Computed values

SnGe6Pb [Pm] | PBE | cell volume V: 222.0 Å³ | number of atoms in the cell: 8
Fe2BP3O12 [P63/m] | LDA | cell volume V (36 atoms): 401.4 Å³ | volume per atom: 11.15 Å³
ReSSe [P63mc] | PBE+D3(BJ) | unit-cell volume (6 atoms): 107.4 Å³
Sr$_2$HgNi$_2$O$_5$ [P-3m1] | r2SCAN+U | unit cell volume (Z = 1): 159.5 Å³
RuLiZn$_2$ [P4/mmm] | r2SCAN+SOC | unit cell volume (4 atoms): 52.63 Å³ | volume per atom: 13.16 Å³
cubic perovskite CsCaF$_3$ [Pm-3m] | PBEsol | unit cell volume (5 atoms): 90.31 Å³
Ba$_2$PN$_3$ [Cmcm] | r2SCAN | unit-cell volume (24 atoms): 414.2 Å³
TiWO$_2$ [P-6] | PBE | unit cell volume (Z = 3): 133.3 Å³
CdZnAsI [Pna2$_1$] | r2SCAN+rVV10 | conventional cell volume (16 atoms): 480.5 Å³ | volume per atom: 30.03 Å³
SrPb [P21/m] | PBEsol | unit cell volume: 142.2 Å³ | number of atoms in the cell: 4
Sr$_3$Fe$_2$ScO$_9$ [P-3m1] | r2SCAN+U | conventional cell volume (15 atoms): 177.8 Å³ | volume per atom: 11.85 Å³
LaMn6GaGe5 [Amm2] | r2SCAN | cell volume V: 430.8 Å³ | number of atoms in the cell: 26 | volume per atom: 16.57 Å³
SiTeO$_4$ [Cmmm] | LDA | volume of the conventional unit cell (Z = 2): 129.1 Å³
Rb2AgNbSe4 [Fddd] | r2SCAN+rVV10 | unit-cell volume (64 atoms): 2022 Å³
FrCs3Cl4 [Cmmm] | HSEsol | cell volume V (16 atoms): 669.5 Å³
RuO2 [Pa-3] | r2SCAN | unit cell volume: 113.9 Å³ | number of atoms in the cell: 12